Pd4BiAs3 in Imm2
functional: r²SCAN
bare Drude plasma energy: 3.88 eV
lowest of the three principal unscreened plasma energies: 3.17 eV
lowest bulk plasmon energy: 17.12 eV
LSPR quality factor −ε′/ε″ (λ = 633 nm): 0.26
fraction of incident sunlight absorbed by an opaque specimen: 35 %
daylight transmittance of a 10 nm film: 20 %

Cu2ZnSi in R3m
functional: r²SCAN
bare Drude plasma energy: 6.77 eV
lowest of the three principal unscreened plasma energies: 5.98 eV
lowest bulk plasmon energy: 15.81 eV
LSPR quality factor −ε′/ε″ (λ = 633 nm): 1.0
fraction of incident sunlight absorbed by an opaque specimen: 26 %
daylight transmittance of a 10 nm film: 20 %

Ti6IrCu in I4/mmm
functional: r²SCAN
bare Drude plasma energy: 2.99 eV
lowest of the three principal unscreened plasma energies: 2.63 eV
lowest bulk plasmon energy: 16.79 eV
LSPR quality factor −ε′/ε″ (λ = 633 nm): 0.17
fraction of incident sunlight absorbed by an opaque specimen: 39 %
daylight transmittance of a 10 nm film: 22 %

Ca2IrPtGe4 in Amm2
functional: r²SCAN
bare Drude plasma energy: 4.68 eV
lowest of the three principal unscreened plasma energies: 4.07 eV
lowest bulk plasmon energy: 16.51 eV
fraction of incident sunlight absorbed by an opaque specimen: 46 %
daylight transmittance of a 10 nm film: 33 %
width of the hyperbolic region: 0.00 eV

Sc4Ru3Ag in R-3m
functional: r²SCAN
bare Drude plasma energy: 4.62 eV
lowest bulk plasmon energy: 11.35 eV
LSPR quality factor −ε′/ε″ (λ = 633 nm): 0.04
fraction of incident sunlight absorbed by an opaque specimen: 42 %
daylight transmittance of a 10 nm film: 33 %
width of the hyperbolic region: 0.00 eV

Mg2Au8Zn in Immm
functional: r²SCAN
bare Drude plasma energy: 6.23 eV
lowest of the three principal unscreened plasma energies: 5.37 eV
LSPR quality factor −ε′/ε″ (λ = 633 nm): 2.1
fraction of incident sunlight absorbed by an opaque specimen: 21 %
daylight transmittance of a 10 nm film: 35 %
width of the hyperbolic region: 0.00 eV

TaW2 in C2/m
functional: r²SCAN
bare Drude plasma energy: 6.51 eV
lowest of the three principal unscreened plasma energies: 6.05 eV
LSPR quality factor −ε′/ε″ (λ = 633 nm): 0.08
fraction of incident sunlight absorbed by an opaque specimen: 37 %
daylight transmittance of a 10 nm film: 21 %
width of the hyperbolic region: 0.00 eV

Mg14InGa in P4/mmm
functional: r²SCAN
bare Drude plasma energy: 7.36 eV
lowest bulk plasmon energy: 11.32 eV
LSPR quality factor −ε′/ε″ (λ = 633 nm): 2.4
fraction of incident sunlight absorbed by an opaque specimen: 12 %
daylight transmittance of a 10 nm film: 21 %
width of the hyperbolic region: 0.00 eV

Pd2PtZn2 in Cmmm
functional: r²SCAN
bare Drude plasma energy: 6.28 eV
lowest of the three principal unscreened plasma energies: 6.19 eV
LSPR quality factor −ε′/ε″ (λ = 633 nm): 0.40
fraction of incident sunlight absorbed by an opaque specimen: 37 %
daylight transmittance of a 10 nm film: 29 %
width of the hyperbolic region: 0.00 eV

Co3Ni in Cmmm
functional: r²SCAN
bare Drude plasma energy: 7.17 eV
lowest of the three principal unscreened plasma energies: 6.93 eV
lowest bulk plasmon energy: 11.94 eV
LSPR quality factor −ε′/ε″ (λ = 633 nm): 0.52
fraction of incident sunlight absorbed by an opaque specimen: 28 %
daylight transmittance of a 10 nm film: 22 %

RhCuGe in P4/nmm
functional: r²SCAN
bare Drude plasma energy: 4.02 eV
lowest of the three principal unscreened plasma energies: 3.31 eV
lowest bulk plasmon energy: 18.34 eV
fraction of incident sunlight absorbed by an opaque specimen: 44 %
daylight transmittance of a 10 nm film: 15 %
width of the hyperbolic region: 0.00 eV

MnPt2Cu in P4/mmm
functional: r²SCAN
bare Drude plasma energy: 5.53 eV
LSPR quality factor −ε′/ε″ (λ = 633 nm): 0.03
fraction of incident sunlight absorbed by an opaque specimen: 37 %
daylight transmittance of a 10 nm film: 19 %
interband ε2 averaged over 800–2500 nm: 36